Calculated properties

| Formula | Symmetry | Theory | Result |
|---|---|---|---|
| Al3SrGe2 | C2/m, monoclinic | DFT-r2SCAN | cell volume V (24 atoms) 561.1 Å³ |
| Sc3Ni2Si4 | C2/m | DFT-r2SCAN | cell volume V 278.8 Å³; number of atoms in the cell 18 |
| cubic strontium titanium trioxide | - | DFT-PBE | cell volume V (Z = 1) 61.56 Å³; volume per atom 12.31 Å³ |
| Zn5SSe3Te | R3m, rhombohedral | DFT-PBEsol | cell volume V (hexagonal axes, 30 atoms) 682.9 Å³ |
| cubic perovskite lanthanum gallium oxide | - | DFT-r2SCAN | cell volume V (Z = 1) 58.35 Å³ |
| NbSnSSe3 | P3m1 | r2SCAN+rVV10 | cell volume V 277.7 Å³; number of formula units Z 2 |
| Sn23CoGe8Te32 | Cm, monoclinic | r2SCAN+rVV10 | cell volume V 3941 Å³; number of atoms in the cell 128; volume per atom 30.79 Å³ |
| Ga5Si | P2/m | DFT-r2SCAN | cell volume V 1402 Å³; number of formula units Z 12 |
| ZnPH | Cc, monoclinic | DFT-r2SCAN | cell volume V 198.6 Å³; number of atoms in the cell 12 |
| atokite (SnPd3) | - | DFT-PBE | cell volume V 65.88 Å³; number of formula units Z 1 |
| ZnHg3STe3 | R3m, rhombohedral | DFT-r2SCAN | cell volume V (hexagonal axes) 750.8 Å³; number of formula units Z 3 |
| Mo2W6Cr3 | C2/m, monoclinic | DFT-HSE06 | cell volume V (22 atoms) 322.8 Å³ |
| Mo3WSe3Te5 | P3m1, trigonal | rev-vdW-DF2 | cell volume V 281.6 Å³; number of formula units Z 1 |
| Li5CrSi2O8 | C2 | PBE+U | cell volume V 348.5 Å³; number of formula units Z 2 |
| ZrGeN2 | P4/mmm, tetragonal | DFT-PBE | cell volume V (Z = 1) 48.94 Å³; volume per atom 12.24 Å³ |
| cubic barium zirconium oxide | - | PET-OMat-S (machine-learned potential) | cell volume V 75.94 Å³; number of formula units Z 1 |
| Nb3TaC4 | Pm-3m, cubic | DFT-r2SCAN | cell volume V 89.75 Å³; number of formula units Z 1 |
| CuMo | P4/nmm, tetragonal | DFT-PBE | cell volume V (Z = 2) 56.81 Å³ |
| In3Hg3Ag10 | P-3m1, trigonal | DFT-r2SCAN | cell volume V (Z = 2) 610.6 Å³ |
| SrPdSbO6 | P312 | DFT-r2SCAN | cell volume V 128.2 Å³; number of atoms in the cell 9 |
| CSi7 | R-3m, rhombohedral | WC | cell volume V (hexagonal axes) 894.4 Å³; number of atoms in the cell 48; volume per atom 18.63 Å³ |
| AlSbO3 | R-3, rhombohedral | r2SCAN+rVV10 | cell volume V (hexagonal axes, Z = 6) 416.7 Å³ |
| TiSiC2 | P-4m2 | PET-MAD-S 1.6 (machine-learned potential) | cell volume V 46.72 Å³; number of formula units Z 1; volume per atom 11.68 Å³ |
| Pt2Ac | P6/mmm, hexagonal | DFT-PBE | cell volume V (3 atoms) 74.70 Å³ |
| Ba2AgAs | R-3m | PET-MAD-S 1.6 (machine-learned potential) | cell volume V (hexagonal axes) 468.1 Å³; number of atoms in the cell 12 |
| TiRuBa2O6 | P4/mmm, tetragonal | SevenNet-l3i5 (machine-learned potential) | cell volume V 132.4 Å³; number of atoms in the cell 10 |
| SrPdAs | P63/mmc | r2SCAN+rVV10 | cell volume V (Z = 2) 140.2 Å³ |
| beryllium silicon nitride | P41212, tetragonal | DFT-HSE06 | cell volume V (16 atoms) 137.6 Å³ |
| PdPt2Si | P21/m, monoclinic | PET-OMat-S (machine-learned potential) | cell volume V 131.7 Å³; number of formula units Z 2 |
| Ga2STe2 | Imm2, orthorhombic | DFT-PBEsol | cell volume V (10 atoms) 279.4 Å³; volume per atom 27.94 Å³ |
| Sc3Sb2 | R-3m, rhombohedral | DFT-PBEsol | cell volume V (hexagonal axes) 745.2 Å³; number of atoms in the cell 30 |
| wurtzite gallium mononitride | - | DFT-r2SCAN | cell volume V 45.74 Å³; number of atoms in the cell 4 |